DFT results

With PET-OMat-S (machine-learned potential), we obtain for rhombohedral Ta₅V₂ (#166) an elastic constant C44 of 33.01 GPa, a Voigt-Reuss-Hill Poisson ratio ν_VRH of 0.418, a longitudinal sound velocity vl (polycrystalline) of 3.970 km/s, a S-wave velocity of the polycrystalline material of 1.492 km/s and a Debye temperature from elastic constants of 196.1 K.